| Compound | Symmetry | Case | Method | Remark | Result |
|---|---|---|---|---|---|
| TiZn2Al5 | C2/m | +2% biaxial strain in the (010) plane | PBEsol+DMFT | - | Sommerfeld coefficient γ 6.816 mJ/(mol K²) |
| LaCu6Ge2 | P4/mmm | - | DFT (r2SCAN) | - | convex hull distance ΔE_hull 69 meV per atom; cohesive energy of the solid 4.16 eV atom⁻¹; Fermi-level density of states 0.35 per eV per atom; unrenormalised electronic heat capacity coefficient 7.38 mJ/(mol K²); crystallographic density D_x 8.05 g cm⁻³ |
| SrIn2Sn2 | R-3m | - | DFT (r2SCAN) | - | convex hull distance ΔE_hull 99 meV per atom; cohesive energy of the solid 2.91 eV atom⁻¹; Fermi-level density of states 0.38 per eV per atom; unrenormalised electronic heat capacity coefficient 4.50 mJ/(mol K²); crystallographic density D_x 6.14 g cm⁻³; formation energy with SOC -0.291 eV atom⁻¹ |
| TiTa3Nb6 | P2_1/m | - | DFT (r2SCAN) | - | convex hull distance ΔE_hull 24 meV per atom; cohesive energy of the solid 6.69 eV atom⁻¹; Fermi-level density of states 1.36 per eV per atom; unrenormalised electronic heat capacity coefficient 32.0 mJ/(mol K²); crystallographic density D_x 10.63 g cm⁻³; formation energy with SOC 0.018 eV atom⁻¹ |
| HfNb3C4 | Pm-3m | - | r2SCAN, harmonic | - | harmonic vibrational entropy at 298 K from r2SCAN 149.6 J/(mol K); highest zone-centre mode frequency from r²SCAN, neglecting LO–TO splitting 634 cm⁻¹; r2SCAN most negative phonon frequency (0 if no imaginary modes) 0 cm⁻¹; lowest zone-centre optical mode frequency calculated with r2SCAN (negative if imaginary) 182 cm⁻¹; centre of gravity of the r²SCAN vibrational density of states 372 cm⁻¹; r2SCAN-calculated energy of zero-point motion 69.2 meV per atom |
| Li3Pd2Ga3 | R3m | - | DFT (r2SCAN) | - | convex hull distance ΔE_hull 7 meV per atom; cohesive energy of the solid 3.25 eV atom⁻¹; Fermi-level density of states 0.30 per eV per atom; unrenormalised electronic heat capacity coefficient 5.60 mJ/(mol K²); crystallographic density D_x 6.55 g cm⁻³ |
| ScNiGa2 | Cmcm | - | PBEsol+DMFT | - | Sommerfeld coefficient γ 3.436 mJ/(mol K²) |
| HfTi2Pt4Sb4 | I-42m | - | DFT (r2SCAN) | - | S_vib at 50 K 44 J/(mol K); S_vib at 100 K 140 J/(mol K); S_vib at 200 K 292 J/(mol K); S_vib at 298 K 393 J/(mol K); S_vib at 600 K 580 J/(mol K); S_vib at 1000 K 718 J/(mol K) |
| CrAlB | Cmcm | - | DFT (r2SCAN) | - | convex hull distance ΔE_hull 1 meV per atom; cohesive energy of the solid 4.75 eV atom⁻¹; Fermi-level density of states 0.27 per eV per atom; unrenormalised electronic heat capacity coefficient 1.92 mJ/(mol K²); crystallographic density D_x 4.91 g cm⁻³ |
| non-crystalline Ta0.58Y0.31Hf0.11Ox | - | - | r2SCAN+rVV10 | a learned potential made the glass | S_vib(300 K) 2.48 k_B per atom; zero-point vibrational energy (ZPVE) 68.5 meV per atom |
| AcAs | Fm-3m | - | r2SCAN+rVV10, harmonic, at constant volume | - | C_V(298 K) from r2SCAN harmonic phonons 48.6 J/(mol K) |
| Y6P5Br | C2/m | - | DFT (r2SCAN) | - | convex hull distance ΔE_hull 0.0 meV per atom; cohesive energy of the solid 5.44 eV atom⁻¹; Fermi-level density of states 0.27 per eV per atom; unrenormalised electronic heat capacity coefficient 7.7 mJ/(mol K²); crystallographic density D_x 4.58 g cm⁻³ |
| NaAg7Cl12 | Im-3 | - | DFT (r2SCAN) | - | convex hull distance ΔE_hull 30 meV per atom; cohesive energy of the solid 2.55 eV atom⁻¹; Fermi-level density of states 0.52 per eV per atom; unrenormalised electronic heat capacity coefficient 24.6 mJ/(mol K²); crystallographic density D_x 4.26 g cm⁻³ |
| PtNi3 | C2/m | - | PBEsol+DMFT | - | Sommerfeld coefficient γ 48.24 mJ/(mol K²) |
| GaAl4As2P3 | I-4m2 | - | DFT-PBEsol | - | lowest zone-centre optic mode frequency (negative when imaginary) 70.52 cm⁻¹; directionally averaged linear coefficient of thermal expansion (CTE) at 300 K 3.051 ppm/K; Grüneisen parameter at 300 K 0.440; heat capacity C_p at 300 K 215.0 J/(mol K); entropy S at T = 298.15 K 256.2 J/(mol K) |
| Sr2PdPt | Fm-3m | - | DFT (r2SCAN) | - | convex hull distance ΔE_hull 72 meV per atom; cohesive energy of the solid 4.03 eV atom⁻¹; Fermi-level density of states 0.11 per eV per atom; unrenormalised electronic heat capacity coefficient 1.08 mJ/(mol K²); crystallographic density D_x 7.98 g cm⁻³; formation energy with SOC -0.644 eV atom⁻¹ |
| Au3VTe4 | P-42m | - | PBEsol+DMFT | - | Sommerfeld coefficient γ 7.056 mJ/(mol K²) |
| FeTa2O6 | P4_2/mnm | - | a learned potential, harmonic, on a structure that the potential relaxed and DFT didn't | - | edge ratio ν_high/ν_low of the lowest-lying vibrational band gap predicted by an ML potential (1 for a gapless spectrum) 1; vibrational zero-point energy calculated with a machine learning force field 67.3 meV per atom; vibrational contribution to the entropy at T = 298 K (ML potential) 181.8 J/(mol K) |
| Ta3Fe2 | P4/mmm | - | DFT (r2SCAN) | - | convex hull distance ΔE_hull 54 meV per atom; cohesive energy of the solid 6.66 eV atom⁻¹; Fermi-level density of states 0.63 per eV per atom; unrenormalised electronic heat capacity coefficient 7.45 mJ/(mol K²); crystallographic density D_x 14.31 g cm⁻³; formation energy with SOC -0.037 eV atom⁻¹ |
| Sc3Zn2Al2 | C2/m | - | DFT (r2SCAN) | - | convex hull distance ΔE_hull 68 meV per atom; cohesive energy of the solid 3.57 eV atom⁻¹; Fermi-level density of states 0.39 per eV per atom; unrenormalised electronic heat capacity coefficient 6.51 mJ/(mol K²); crystallographic density D_x 4.15 g cm⁻³ |
| La5Rh15B4 | P4/mmm | - | DFT (r2SCAN) | - | convex hull distance ΔE_hull 33 meV per atom; cohesive energy of the solid 5.92 eV atom⁻¹; Fermi-level density of states 0.76 per eV per atom; unrenormalised electronic heat capacity coefficient 43.2 mJ/(mol K²); crystallographic density D_x 10.02 g cm⁻³ |
| Sr2Pd2Sn | C2/c | - | DFT (r2SCAN) | - | convex hull distance ΔE_hull 26 meV per atom; cohesive energy of the solid 3.77 eV atom⁻¹; Fermi-level density of states 0.64 per eV per atom; unrenormalised electronic heat capacity coefficient 7.55 mJ/(mol K²); crystallographic density D_x 6.59 g cm⁻³; formation energy with SOC -0.758 eV atom⁻¹ |
| YTiPt6 | P4/mmm | +3.38% shear strain between [110] and [001] | PBEsol+DMFT | - | Sommerfeld coefficient γ 8.480 mJ/(mol K²) |
| amorphous Zr62W38 | - | - | DFT (r2SCAN) | a learned potential made the glass | S_vib(300 K) 4.74 k_B per atom; zero-point vibrational energy (ZPVE) 24.5 meV per atom |
| Ti2ReAl | Cmcm | double counting: fixed, bands: r2scan, kelvin: 600 | r2SCAN+DMFT at 600 K with a fixed double counting | - | smaller of the magnetic-ion shares of the valence and conduction band edge states in DMFT, taken as 0 when no gap exists or a wide band sets it 0.00 %; electronic heat capacity coefficient by DMFT 2.0 mJ/(mol K²) |
| Sr6YAl(BO3)6 | R-3 | - | harmonic phonons in HSE06 (as a correction to r2SCAN's) | - | lattice vibrational entropy at 298 K from HSE06 harmonic phonons 586 J/(mol K); HSE06 harmonic constant-volume heat capacity C_V at 298 K 534 J/(mol K); HSE06 ratio of the top to the bottom of the first phonon gap (1 if gapless) 1.24; HSE06 hybrid-functional frequency of the top Gamma-point mode excluding the LO shift 1357 cm⁻¹; wavenumber of the largest imaginary mode at the HSE06 level (written as negative, 0 if absent) 0 cm⁻¹; HSE06 frequency of the softest zone-centre optic mode (negative when imaginary) 85 cm⁻¹ |
| PdPtZn | Pm | - | DFT (r2SCAN) | - | convex hull distance ΔE_hull 8 meV per atom; cohesive energy of the solid 4.21 eV atom⁻¹; Fermi-level density of states 0.39 per eV per atom; unrenormalised electronic heat capacity coefficient 2.79 mJ/(mol K²); crystallographic density D_x 14.09 g cm⁻³; formation energy with SOC -0.446 eV atom⁻¹ |
| Ba2(BO3)Br | P-3m1 | - | DFT (r2SCAN) | - | Cv (T = 50 K) 49.0 J/(mol K); Cv (T = 100 K) 88.9 J/(mol K); Cv (T = 200 K) 119.0 J/(mol K); Cv (T = 298 K) 135.1 J/(mol K); Cv (T = 600 K) 158.2 J/(mol K); Cv (T = 1000 K) 167.3 J/(mol K) |
| RuIr5 | Cmmm | - | PBEsol+DMFT | - | Sommerfeld coefficient γ 13.062 mJ/(mol K²) |
| La2Pt6Al | P-3m1 | - | DFT (r2SCAN) | - | convex hull distance ΔE_hull 15 meV per atom; cohesive energy of the solid 6.17 eV atom⁻¹; Fermi-level density of states 0.27 per eV per atom; unrenormalised electronic heat capacity coefficient 5.76 mJ/(mol K²); crystallographic density D_x 14.32 g cm⁻³; formation energy with SOC -1.063 eV atom⁻¹ |
| AlB2N3 | Imm2 | - | PET-OMAD-S (machine-learned potential) | - | lowest zone-centre optic mode frequency (negative when imaginary) 339.0 cm⁻¹; directionally averaged linear coefficient of thermal expansion (CTE) at 300 K 2.546 ppm/K; Grüneisen parameter at 300 K 0.830; heat capacity C_p at 300 K 69.36 J/(mol K); entropy S at T = 298.15 K 38.028 J/(mol K) |
| Y3RhC4 | Immm | - | DFT (r2SCAN) | - | convex hull distance ΔE_hull 83 meV per atom; cohesive energy of the solid 6.48 eV atom⁻¹; Fermi-level density of states 0.42 per eV per atom; unrenormalised electronic heat capacity coefficient 8.00 mJ/(mol K²); crystallographic density D_x 6.22 g cm⁻³ |